Calculated properties

formula	symmetry	theory	remark	result
Sn6UNa	Fm-3m	PBE	-	magnetic moment 0.00 μB/formula unit
NiPd3	I4/mmm	HSE03	doubtful: the run may have ended in a false, metastable or unconverged electronic or spin state	total magnetic moment 1.96 μB/formula unit
CoAl	P-6m2	rSCAN	another spin order may be lower	total spin moment 0.91 μB per formula unit
NaBiI4O12	P1	PBE	-	total magnetic moment per formula unit 0.00 μB
HgCsCl3	P4/mmm	r²SCAN+rVV10	-	magnetic moment 0.00 μB/formula unit
MoIr3	Pm-3m	PBE	-	total magnetic moment per formula unit 0.00 μB
Hf3N	Cmmm	r2SCAN	-	net magnetic moment 0.00 μB/formula unit
PdNiFe2	P4/mmm	PBEsol	-	magnetic moment 6.48 μB per formula unit
gamma-Ag2WO4	Fd-3m	r2SCAN	-	magnetic moment 0.00 μB/formula unit
Bi4Zn2Nb3Hf5Cs	Pmm2	r²SCAN+rVV10	-	total spin moment per formula unit 0.00 μB
Lu4La2O9	C2/m	PBE	-	total magnetic moment 0.00 μB per formula unit
RhY4Sb	C2/c	r2SCAN	-	magnetic moment 0.01 μB/formula unit